First-principles data

crystal; space group; method; mass density [g cm⁻³]; signed distance to the hull of all other phases (positive above) [meV per atom]; cohesive energy (E_coh) [eV per atom]; DOS at the Fermi level [per eV per atom]
YNiAl2; Cmcm; DFT-r2SCAN; 4.72; -43; 4.67; 0.38